First-principles data

Crystal, Symmetry, System, Functional, Remark, Result, measured
Al2 Ca6 Mg1, Immm, -, r2SCAN meta-GGA, -, volume 33.9 Å³ per atom, -
Hg1 Sb2, P-3m1, -, PET-OMat-S (machine-learned potential), -, energy of formation 0.03 eV per atom, -
skippenite (Bi2TeSe2), R-3m, -, r2SCAN meta-GGA, -, bulk modulus 23 GPa, -
monoclinic Cu2SiS3, -, hole-type charge carriers, r²SCAN + spin-orbit coupling, "The undoped crystal's own electrons and holes change the coefficient by 10 μV/K or more up to 10¹⁹ per cm³ at 900 K, and the second set's often at heavier doping and lower temperature too. Those values hang on the gap, and on giving electrons and holes the same relaxation time. r2SCAN usually makes a gap too narrow. HSE06 gives these bands a gap of 1.75 eV", Seebeck coefficient at 300 K (doping 1e+18 per cm³) 507 μV/K; Seebeck coefficient at 300 K (doping 1e+19 per cm³) 312 μV/K; Seebeck coefficient at 300 K (doping 1e+20 per cm³) 142 μV/K; Seebeck coefficient at 300 K (doping 1e+21 per cm³) 74 μV/K, -
La2Pt2Ga, Cmmm, -, r2SCAN meta-GGA, -, resistivity times mean free path along worst axis 18.7 ×10⁻¹⁶ Ω m², -
As4 Hf2 Ni4 Ti1, Pm, -, r2SCAN meta-GGA, -, elastic constant (C46) 0.5 GPa, -
CuAu-ordered GaAs0.5P0.5, P-4m2, "P antisite on the Ga site (PGa), in the growth that favours it most", r²SCAN with HSE06 band edges, -, formation energy with Fermi level at valence band top (charge +2) 0.50 eV; formation energy with Fermi level at valence band top (charge +1) 1.20 eV; formation energy with Fermi level at valence band top (charge 0) 2.16 eV; formation energy with Fermi level at valence band top (charge -1) 3.81 eV; formation energy with Fermi level at valence band top (charge -2) 5.74 eV, -
Ni1 Sc6 Sn2, P-62m, -, r2SCAN meta-GGA, -, mean Bader basin volume (Sc) 14.2 Å³; mean Bader basin volume (Ni) 33.7 Å³; mean Bader basin volume (Sn) 39.6 Å³, -
Ca3 Ga1 O1, Pm-3m, -, r2SCAN meta-GGA, -, net moment 0.00 μB per atom, -
Cs3 H5 Zn1, I4/mcm, "interstitial Cu (Cu_i), in the growth that favours it most", r²SCAN with HSE06 band edges, -, formation energy with Fermi level in mid gap 1.39 eV, -
LaPtAu4, R3m, -, r2SCAN meta-GGA, -, field gradient Vzz (La) 2.67 ×10²¹ V/m²; field gradient's asymmetry (La) 0.00; quadrupole coupling size (La) 13.3 MHz; highest NQR line (La) 2.85 MHz, -
TiH2(112) [I4/mmm] grown on Si3Ge(112) [P-4m2] [diamond structure (110)], -, -, r²SCAN+rVV10, -, shortest distance across 2.39 Å; interface dipole -1.82 eV, -
LaNiN, P42/mmc, -, r2SCAN meta-GGA, -, density 7.12 g/cm³; energy above competing phases 89 meV/atom; cohesive energy 5.41 eV/atom; states at Fermi level 0.33 per eV per atom, -
Ni1 O8 V3, C2, -, r²SCAN+U and HSE06, -, highest polar longitudinal frequency 1014 cm-1, -
calcium selenate (CaSeO4), Cmcm, -, r2SCAN meta-GGA, -, shear modulus 29.2 GPa; Young's modulus 75.5 GPa; Poisson ratio 0.30; density 3.64 g/cm³; hydrostatic bulk modulus 61.2 GPa; universal anisotropy index 2.7, "CaSeO4 (tetragonal, I41/a): density = 3.93 g/cm³"
a-Zn0.61In0.33W0.06O1.29, -, -, r²SCAN+rVV10, a learned potential made the glass, electronic dielectric constant 4.37; static dielectric constant 15.4, -
Fe1 La2 Mn1 O6, P-1, -, r²SCAN+U, -, electron density of states mass 1.5 m_e; effective density of conduction states at 300 K 4.5e+19 per cm³; distance to the next conduction band of its spin 1.15 eV; distance to the conduction bottom of the other spin 1.05 eV; hole mass 5.5 m_e; hole density of states mass 4.6 m_e, -
Cl2 F1 Hg1 Rb1, P21/m, -, r²SCAN+rVV10, -, "electrons per atom (filled shells, Rb 4p) 6.0; band centre from the valence band top (filled shells, Rb 4p) -8.31 eV; electrons per atom (filled shells, Hg 5d) 9.9; band centre from the valence band top (filled shells, Hg 5d) -5.13 eV; electrons per atom (filled shells, Cl 3p) 5.6; band centre from the valence band top (filled shells, Cl 3p) -1.53 eV", -
B1 Se2 Ta2, R-3m, -, r²SCAN+rVV10, -, calculated band gap 0.00 eV, -
La7 Rh2 Te2, Cm, -, r2SCAN meta-GGA, -, net spin moment (with spin-orbit coupling) 0.23 μB per formula unit, -
4H-SnSe2, P63mc, -, r²SCAN + spin-orbit coupling, "The undoped crystal's own electrons and holes change the coefficient by 10 μV/K or more up to 10¹⁸ per cm³ at 600 K and up to 10¹⁹ at 900 K, and the second set's often at heavier doping and lower temperature too. Those values, of which some even have their sign reversed, hang on the gap, and on giving electrons and holes the same relaxation time. r2SCAN usually makes a gap too narrow. HSE06 gives these bands a gap of 1.03 eV", undoped Seebeck coefficient (600 K) -437 μV/K; undoped Seebeck coefficient (900 K) -323 μV/K, -
Br3 Cl1 F2 Tl6, C2/m, -, r²SCAN+rVV10 shifted to the HSE06 gap, -, calculated onset above band gap 0.26 eV; onset of direct absorption at 10 per μm 3.50 eV; direct absorption at 589 nm 0.00 per μm; efficiency of an ideal solar cell 0.5 μm thick by direct absorption 8.4 %, -
Ag1 F6 Sr1 Zn1, C2/c, -, r2SCAN meta-GGA, -, elastic constant (C44) 32.3 GPa; elastic constant (C55) 31.4 GPa; elastic constant (C66) 13.3 GPa; elastic constant (C15) 7.8 GPa; elastic constant (C25) -9.4 GPa; elastic constant (C35) 2.6 GPa, -
"I-42d CuAlTe2(001) on P-4m2 InGaAs2(001) [zincblende (100)], fit 4", -, -, r²SCAN+rVV10 with dielectric-dependent hybrid r²SCAN band edges, not checked against measurements, valence offset (film less substrate) 0.21 eV; conduction offset (film less substrate) 1.85 eV, -